Calculated properties

compound & space group & functional & result \\
\hline
W5MoAlNi & Pmm2 & PET-OMat-S (machine-learned potential) & conventional cell volume (Z = 1) 122.4 Å³; volume per atom 15.29 Å³ \\
Zr3Pd4As4 & I-42m & PET-OMAD-S (machine-learned potential) & conventional cell volume (22 atoms) 434.1 Å³ \\
TiNi4Au & F-43m & MACE-MPA-0 (machine-learned potential) & conventional cell volume 305.9 Å³; number of atoms in the cell 24 \\
LiDyCrO4 & Pmmn & PBE+U & conventional cell volume 157.9 Å³; number of formula units Z 2; volume per atom 11.28 Å³ \\
KCdSbBrCl5 & P1 & r²SCAN & conventional cell volume 285.7 Å³; number of formula units Z 1; volume per atom 31.74 Å³ \\
Sc3AuSi3 & C2/m & r²SCAN & conventional cell volume 501.8 Å³; number of formula units Z 4 \\
ScIn3O6 & R3 & SevenNet-0+D3(BJ) (machine-learned potential) & conventional cell volume (hexagonal axes) 382.2 Å³; number of formula units Z 3 \\
ordered InSb0.75P0.25 & Cm & HSE & conventional cell volume 520.0 Å³; number of atoms in the cell 16; volume per atom 32.50 Å³ \\
Pt & Cmcm & DFT-LDA & conventional cell volume (4 atoms) 59.22 Å³ \\
W3Cu2 & I4/mmm & DFT-LDA & conventional cell volume (Z = 2) 137.5 Å³ \\
Rb2SnO2 & P212121 & r²SCAN & conventional cell volume (Z = 4) 489.2 Å³ \\
NiH & Fm-3m & GGA-PBE & conventional cell volume (8 atoms) 51.60 Å³ \\